Simulation summary

Compound & Symmetry & Method & Result \\
\hline
BiKO$_{2}$ & R$\bar{3}$m, no. 166 & r2SCAN+SOC & unit cell volume (hexagonal axes) 209.4 Å³; number of atoms in the cell 12 \\
stibioclaudetite (SbAsO3) & P21/c & r2SCAN+D4 & unit-cell volume 322.0 Å³; number of formula units Z 4 \\
Al$_{3}$PtNb$_{2}$ & P6$_{3}$/mmc, no. 194 & DFT-LDA & unit cell volume (Z = 2) 181.6 Å³; volume per atom 15.13 Å³ \\
CrGaO$_{3}$ & C2/c, no. 15 & r2SCAN+U & conventional cell volume (Z = 8) 455.6 Å³ \\
Li2SrO2 & P-3m1 & r2SCAN meta-GGA & unit cell volume (5 atoms) 59.83 Å³ \\
Ti$_{3}$Ac$_{4}$O$_{12}$ & P6$_{3}$, no. 173 & r2SCAN meta-GGA & unit cell volume 502.4 Å³; number of formula units Z 2 \\
Ni$_{2}$Hf$_{2}$SiGe & P$\bar{4}$m2, no. 115 & DFT (PBEsol) & unit-cell volume (6 atoms) 96.04 Å³ \\
spinel Fe$_{2}$GeO$_{4}$ & - & r2SCAN+U & volume of the conventional unit cell 600.3 Å³; number of atoms in the cell 56; volume per atom 10.72 Å³ \\
ZrTiSr$_{2}$O$_{6}$ & P4/mmm, no. 123 & rigid-ion Morse (force field) & unit-cell volume 132.1 Å³; number of atoms in the cell 10 \\
Hf$_{2}$SSe$_{2}$Te & P3m1, no. 156 & rev-vdW-DF2 & conventional cell volume 154.1 Å³; number of atoms in the cell 6 \\
VTa$_{3}$N$_{5}$ & Cm, no. 8 & r2SCAN meta-GGA & volume of the unit cell 194.8 Å³; number of formula units Z 2 \\
Al$_{2}$SrO$_{4}$ & C2, no. 5 & r2SCAN meta-GGA & unit cell volume (28 atoms) 385.8 Å³ \\